Calculated properties

r²SCAN+U predicts that 9R-BaMnO3 has an incompressibility of 118 GPa. r²SCAN+rVV10 gives GeSb2Te4 (Cmmm, #65) (spin polarisation off) a ΔEf of -0.01 eV atom⁻¹. When GeSb2Te4 (phase not stated) is measured, the formation enthalpy is -92 kJ/mol, or -0.136 eV/atom. DFT (r2SCAN) predicts that Ba3MgRh2O9 (P63/mmc, #194) has an EFG tensor eigenvalue Vzz for Mg of 0.28 ×10²¹ V/m², a (Vxx − Vyy)/Vzz at the Mg site of 0.12, a magnitude of CQ(Mg) of 1.33 MHz, a highest NQR transition frequency for Mg of 0.398 MHz, an EFG tensor eigenvalue Vzz for Rh of -5.82 ×10²¹ V/m² and a (Vxx − Vyy)/Vzz at the Rh site of 0.83. r²SCAN+U gives Ba3Fe2PtO9 (P63mc, #186) a net magnetization of 0.00 Bohr magnetons per atom. DFT (r2SCAN) predicts that MgNiAl5 (P2/m) has a volumetric mass density of 3.21 g/cm3, an E_compound − E_competing phases of 39 meV per atom, an E_coh per atom of 3.68 eV atom⁻¹ and a Fermi-level density of states of 0.29 per eV per atom. PET-OMat-S (machine-learned potential) predicts that Mg2RhAu3Zn10 (Cm, #8) has an atomic volume of 16.3 A^3/atom. DFT (r2SCAN) gives TlScCdF6 (P312, #149) (remark: without LO-TO splitting) a highest optical phonon frequency at Γ of 480 cm^-1. r²SCAN+rVV10 predicts that Fe3CoGa (Cm, #8) has a highest magnetic moment on any atom of 2.90 μB, a saturation magnetization of 1.87 T, a magnitude of the spin polarisation of the Fermi-level density of states of 26 % and a FM stabilisation energy against the most favourable competing order of 57 meV per magnetic atom. PET-MAD-S 1.6 (machine-learned potential) gives Cd6STe5 (P3m1, #156) (remark: without LO-TO splitting) a highest optical phonon frequency at Γ of 265 cm^-1. DFT (r2SCAN) predicts that Pt2AgZn (R-3m, #166) has a ΔEf of -0.30 eV atom⁻¹. r²SCAN+rVV10 predicts that RbLiTlSe2 (C2/m, #12) has an EFG tensor eigenvalue Vzz for Rb of -2.74 ×10²¹ V/m², a (Vxx − Vyy)/Vzz at the Rb site of 0.62, a magnitude of CQ(Rb) of 8.83 MHz, a highest NQR transition frequency for Rb of 4.69 MHz, an EFG tensor eigenvalue Vzz for Li of 0.09 ×10²¹ V/m² and a (Vxx − Vyy)/Vzz at the Li site of 0.58. hybrid DFT (HSE06) predicts that Ti2PtAl5 (Cmmm) has a computed energy gap of 0.00 eV. DFT (r2SCAN) gives Y2Au3Zn (Fmmm, #69) a Fermi-level density of states g(EF) in the presence of SOC of 0.62 per eV per atom. DFT (r2SCAN) gives Ca8AgAl2 (Immm, #71) an E above hull of 88 meV per atom, an E_coh per atom of 2.53 eV atom⁻¹ and a volumetric mass density of 2.29 g/cm3. r²SCAN+rVV10 predicts that (Al2O3)0.78(P2O5)0.22 glass (remark: a learned potential made the glass) has a gravimetric density of 2.892 g/cm3, a Young's modulus (Y) of 113.469 GPa, an average number of nearest neighbors per cation of 4.367, an average bond length of 1.744 Å and an E_form of -3.012 eV atom⁻¹. r²SCAN+U gives Li2Mn5O10 (P-1, #2) a conduction-band effective mass along the [110] axis of 1.4 m0 and an electron effective mass at 3° from [1−10] of 4.8 m0. DFT (PBEsol) gives MoRh5 (Cmmm, #65) an atomic volume of 13.7 A^3/atom. HSE12 predicts that HfAuAl (P63/mmc, #194) has a frequency of the lowest Γ-point optical mode (negative values denote imaginary frequencies) of -127.9 cm^-1. r²SCAN+rVV10 predicts that K6OBr4 (R-3c, #167) has a ΔEf of -1.78 eV atom⁻¹. hybrid DFT (HSE06) gives LaAu5 (F-43m, #216) a mean density of states in a window of roughly ±0.2 eV centred on EF of 0.451 states/eV per atom, a GH of 17.35 GPa, a Hill Young's modulus EH of 49.61 GPa, an elastic modulus C11 of 147.0 GPa, an elastic modulus C12 of 101.8 GPa and an elastic modulus C44 of 14.53 GPa. DFT (PBEsol) gives HgTaNi2 (P4/mmm, #123) an elastic modulus C13 of 115.7 GPa, an elastic modulus C33 of 225.0 GPa, an elastic modulus C44 of 54.14 GPa, a polycrystalline Poisson's ratio ν (Hill average) of 0.343, a longitudinal sound velocity vl (polycrystalline) of 4.141 km/s and a transverse elastic wave velocity in the polycrystal of 2.023 km/s. r²SCAN+rVV10 gives Ag2HgSnSeS3 (Cm) an elastic constant C46 of 0.4 GPa. r²SCAN+rVV10 shifted to the HSE06 gap gives CdZnSe2 (R3m, #160) a refractive index n (λ → ∞) of 2.49, a high-frequency dielectric constant of 6.21, a n at 589 nm of 2.73, a long-wavelength birefringence of 0.030, a birefringence at 589 nm of 0.108 and an E_onset (direct absorption, α = 1/μm) of 1.78 eV. DFT (r2SCAN) predicts that PaCuSi (P63/mmc, #194) has an unscreened free-electron (Drude) plasma energy of 1.44 eV, an unscreened plasma energy (minimum over polarisation directions) of 1.37 eV, an energy of the lowest-lying plasmon of 15.80 eV, a solar energy absorption of an opaque layer of 46 %, a visible light transmission (VLT) through a 10 nm film of 23 % and a width of the hyperbolic region of 0.00 eV. r²SCAN+rVV10 gives FrAuPo2 (P4/mbm, #127) an energy separation ΔE to the next valence band of 0.00 eV. DFT (r2SCAN) gives cuprite (Cu2O) (temp. 300 K) a phonon thermal conductivity (κph) of 3.8 W/(m K), a κL (isotopically pure) of 3.9 W/(m K), a lattice contribution to the thermal conductivity with 100 nm grains of 3.4 W/(m K), a thermal diffusivity α (lattice only) of 1.4 mm²/s, a constant-volume volumetric heat capacity ρc_v of 2.67 MJ/(m³ K) and a mode-heat-capacity-weighted average anharmonic linewidth as a percentage of frequency of 3.5. Experiment gives it a thermal conductivity of 0.0558 W/(cm K) (299.6 K, 99.96% pure, large single crystal). r²SCAN+rVV10 shifted to the HSE06 gap gives RbK2Br3 (P-3m1, #164) an E_onset (direct absorption, α = 1/μm) of 5.62 eV, a computed absorption onset energy minus bandgap of 0.01 eV, an E_onset (direct absorption, α = 10/μm) of 6.43 eV, an α at 589 nm (direct transitions only) of 0.00 per μm and an ideal solar cell efficiency η (thickness L = 0.5 μm, direct absorption) of 0.0 %. DFT (r2SCAN) predicts that Er5Si3 (P63/mcm) has a ΔEf of -0.79 eV atom⁻¹. DFT (r2SCAN) gives Cs2KYbF6 (Fm-3m) an E above hull of 0.0 meV per atom, an E_coh per atom of 4.43 eV atom⁻¹, a volumetric mass density of 4.77 g/cm3 and a formation energy per atom including spin-orbit coupling of -3.492 eV atom⁻¹. r²SCAN + spin-orbit coupling predicts that Tl2Cu2S3 (Pnma, #62) has a r²SCAN energy gap with spin-orbit interaction of 0.26 eV. r²SCAN shifted to the HSE06 gap gives RbLaTe2O8 (C2/c, #15) a refractive index n (λ → ∞) of 1.90, a high-frequency dielectric constant of 3.59, a n at 589 nm of 1.93, a long-wavelength birefringence of 0.024, a birefringence at 589 nm of 0.030 and a V-number of 35. DFT (r2SCAN) predicts that La2SbSe (P4/mmm) has a mean density of states in a window of roughly ±0.4 eV centred on EF of 0.434 states/eV per atom.